1. KO (110)/YScO₃ (001): r2SCAN+rVV10 with HSE06 band edges valence-band offset (KO minus YScO₃) 0.222 eV, conduction-band offset (KO minus YScO₃) -1.84 eV
2. MgSc₂S₄ (100)/Cu₂ZnSnS₄ (100), coincidence cell 2: r2SCAN+rVV10 with HSE06 band edges valence-band offset (MgSc₂S₄ minus Cu₂ZnSnS₄) -0.938 eV, conduction-band offset (MgSc₂S₄ minus Cu₂ZnSnS₄) 0.341 eV
3. CuInTe₂ (001)/cubic CdSe (100), coincidence cell 2: r2SCAN+rVV10 (remark: not checked against measurements) valence-band offset (CuInTe₂ minus CdSe) 1.33 eV, conduction-band offset (CuInTe₂ minus CdSe) 0.70 eV
4. BiOI (001)/Cu₂ZnSnS₄ (001), coincidence cell 2: r2SCAN+rVV10 with HSE06 band edges valence-band offset (BiOI minus Cu₂ZnSnS₄) -1.92 eV, conduction-band offset (BiOI minus Cu₂ZnSnS₄) -1.24 eV
5. V₂MoO₈ (010)/In₂S₃ (001): r2SCAN+rVV10 with HSE06 band edges valence-band offset (V₂MoO₈ minus In₂S₃) -2.13 eV, conduction-band offset (V₂MoO₈ minus In₂S₃) -2.11 eV
6. BaF₂ (111)/LaVO₄ (001): r2SCAN+rVV10 with HSE06 band edges valence-band offset (BaF₂ minus LaVO₄) -0.948 eV, conduction-band offset (BaF₂ minus LaVO₄) 2.77 eV
7. CaSnF₆ (011̄2)/InSb (110): r2SCAN+rVV10 with HSE06 band edges valence-band offset (CaSnF₆ minus InSb) -6.55 eV, conduction-band offset (CaSnF₆ minus InSb) 1.33 eV
8. MgBr₂ (0001)/CsS (101), coincidence cell 2: r2SCAN+rVV10 with HSE06 band edges valence-band offset (MgBr₂ minus CsS) -4.36 eV, conduction-band offset (MgBr₂ minus CsS) -1.60 eV
9. cubic HfO₂ (111)/MnPS₃ (001): r2SCAN+rVV10 with HSE06 band edges valence-band offset (HfO₂ minus MnPS₃) -0.805 eV, conduction-band offset (HfO₂ minus MnPS₃) 1.64 eV
10. t-HfO₂ (001)/CaS (100): r2SCAN+rVV10 with HSE06 band edges valence-band offset (HfO₂ minus CaS) -2.99 eV, conduction-band offset (HfO₂ minus CaS) -0.08 eV
11. Ba₂In₂O₅ (100)/RuSb₂ (010): r2SCAN+rVV10 with HSE06 band edges valence-band offset (Ba₂In₂O₅ minus RuSb₂) -1.74 eV, conduction-band offset (Ba₂In₂O₅ minus RuSb₂) -0.0860 eV
12. hexagonal ZnS (0001)A [4H polytype]/SrAgP (0001): r2SCAN+rVV10 with HSE06 band edges valence-band offset (ZnS minus SrAgP) -2.33 eV, conduction-band offset (ZnS minus SrAgP) 0.17 eV
13. CdTe (110)/P (010): r2SCAN+rVV10 with HSE06 band edges valence-band offset (CdTe minus P) -0.93 eV, conduction-band offset (CdTe minus P) -0.03 eV
14. HfSiO₄ (110)/AgAlTe₂ (110): r2SCAN+rVV10 with HSE06 band edges valence-band offset (HfSiO₄ minus AgAlTe₂) -4.09 eV, conduction-band offset (HfSiO₄ minus AgAlTe₂) 1.24 eV
15. YSF (101̄0)/BiOI (001): r2SCAN+rVV10 with HSE06 band edges valence-band offset (YSF minus BiOI) -0.23 eV
16. InGaAs₂ (112) [zincblende (110)]/CuGaTe₂ (110), coincidence cell 2: hybrid DFT (HSE06) (remark: not checked against measurements) valence-band offset (InGaAs₂ minus CuGaTe₂) -0.25 eV, conduction-band offset (InGaAs₂ minus CuGaTe₂) -0.88 eV